Calculated properties

With r2SCAN+U, we obtain for BaCoRhO6 [P1] an elastic constant (C11) of 184 GPa, an elastic constant (C12) of 95.9 GPa, an elastic constant (C13) of 61.2 GPa, an elastic constant (C22) of 191 GPa, an elastic constant (C23) of 65.0 GPa and an elastic constant (C33) of 128 GPa.
Calculations on ordered Cu3In0.5Ga0.5 [Pmm2] with DFT (r2SCAN) yield an elastic constant (C11) of 234 GPa, an elastic constant (C12) of 100 GPa, an elastic constant (C13) of 97.7 GPa, an elastic constant (C22) of 160 GPa, an elastic constant (C23) of 135 GPa and an elastic constant (C33) of 169 GPa.
With DFT (r2SCAN), we obtain for Hf2PtCu [P21/m] an elastic constant (C11) of 254 GPa, an elastic constant (C12) of 133 GPa, an elastic constant (C13) of 123 GPa, an elastic constant (C22) of 255 GPa, an elastic constant (C23) of 131 GPa and an elastic constant (C33) of 202 GPa.
Calculations on Ag6In [R-3] with DFT (r2SCAN) (remark: elastically unstable) yield an elastic constant (C11) of 140 GPa, an elastic constant (C12) of 75.7 GPa, an elastic constant (C13) of 61.6 GPa, an elastic constant (C33) of 157 GPa, an elastic constant (C44) of 13.4 GPa and an elastic constant (C14) of 13.4 GPa.
Calculations on Co21Ga2B6 [Fm-3m] with DFT (r2SCAN) yield an elastic constant (C11) of 321 GPa, an elastic constant (C12) of 196 GPa and an elastic constant (C44) of 111 GPa.
Calculations on In4SnSe7 [Pc] with r2SCAN+rVV10 yield an elastic constant (C44) of 10.2 GPa, an elastic constant (C55) of 7.6 GPa, an elastic constant (C66) of 7.5 GPa, an elastic constant (C15) of -1.5 GPa, an elastic constant (C25) of -0.3 GPa and an elastic constant (C35) of -2.7 GPa.
With r2SCAN+U, we obtain for CdVO3 [Pnma] an elastic constant (C44) of 31.3 GPa, an elastic constant (C55) of 35.2 GPa and an elastic constant (C66) of 42.5 GPa.
Calculations on CaPd2CuAs [P4/nmm] with DFT (r2SCAN) yield an elastic constant (C11) of 128 GPa, an elastic constant (C12) of 66.3 GPa, an elastic constant (C13) of 101 GPa, an elastic constant (C33) of 163 GPa, an elastic constant (C44) of 41.2 GPa and an elastic constant (C66) of 42.1 GPa.
Calculations on MnPtTe4 [C2/m] with r2SCAN+rVV10 yield an elastic constant (C11) of 79.7 GPa, an elastic constant (C12) of 18.2 GPa, an elastic constant (C13) of 38.3 GPa, an elastic constant (C22) of 119 GPa, an elastic constant (C23) of 40.4 GPa and an elastic constant (C33) of 69.0 GPa.
Calculations on K2Pt(NO2)4Br2 (potassium dibromotetranitroplatinate(IV)) [P21/c] with DFT (r2SCAN) yield an elastic constant (C46) of 0.4 GPa.
With DFT (r2SCAN), we obtain for Ag2ZrS3 [Cc] an elastic constant (C11) of 79.8 GPa, an elastic constant (C12) of 51.5 GPa, an elastic constant (C13) of 52.0 GPa, an elastic constant (C22) of 102 GPa, an elastic constant (C23) of 57.7 GPa and an elastic constant (C33) of 107 GPa.
Calculations on Sc2Hf2N3 [C2/m] with DFT (r2SCAN) yield an elastic constant (C46) of 14.1 GPa.
Calculations on Sc4AsPTe2 [P2/m] with DFT (r2SCAN) yield an elastic constant (C44) of 63.5 GPa, an elastic constant (C55) of 62.7 GPa, an elastic constant (C66) of 55.1 GPa, an elastic constant (C15) of -15.7 GPa, an elastic constant (C25) of 16.1 GPa and an elastic constant (C35) of 0.0 GPa.
With r2SCAN+rVV10, we obtain for SrMnGe [P4/nmm] an elastic constant (C11) of 114 GPa, an elastic constant (C12) of 9.1 GPa, an elastic constant (C13) of 32.7 GPa, an elastic constant (C33) of 68.8 GPa, an elastic constant (C44) of 37.3 GPa and an elastic constant (C66) of 43.7 GPa.
Calculations on CoU2O6 [P321] with r2SCAN+U yield an elastic constant (C11) of 208 GPa, an elastic constant (C12) of 114 GPa, an elastic constant (C13) of 128 GPa, an elastic constant (C33) of 208 GPa, an elastic constant (C44) of 86.3 GPa and an elastic constant (C14) of -3.3 GPa.
With DFT (r2SCAN), we obtain for RbH2PO4·H2O [P21/c] an elastic constant (C46) of 0.7 GPa.